rhombohedral B<sub>4</sub>C (R-3m, No. 166)
functional: revPBE
volume of the unit cell (hexagonal axes, 45 atoms): 338.4 Å³

TiO<sub>3</sub>H<sub>2</sub> (Ima2, No. 46)
functional: r2SCAN+rVV10
unit-cell volume (24 atoms): 205.9 Å³
volume per atom: 8.580 Å³

Mg2HfTiAg8 (Immm)
functional: HSE03
volume of the unit cell: 427.9 Å³
number of atoms in the cell: 24
volume per atom: 17.83 Å³

C<sub>18</sub>H<sub>12</sub>CuS<sub>12</sub> (P-1, No. 2)
functional: rVV10
unit cell volume (Z = 1): 542.3 Å³

OsNi<sub>2</sub>Li<sub>3</sub>O<sub>6</sub> (C2/m, No. 12)
functional: DFT (r2SCAN)
conventional cell volume: 217.9 Å³
number of atoms in the cell: 24
volume per atom: 9.080 Å³

GaSBr (P4<sub>2</sub>, No. 77)
functional: DFT (PBE)
unit cell volume: 419.2 Å³
number of formula units Z: 4

MnFeSnSb<sub>2</sub>P<sub>6</sub>O<sub>24</sub> (R3, No. 146)
functional: r2SCAN+U
unit cell volume (hexagonal axes): 1348 Å³
number of formula units Z: 3

Nb6WAl (Cmmm)
functional: TM
unit cell volume (Z = 2): 275.9 Å³
volume per atom: 17.24 Å³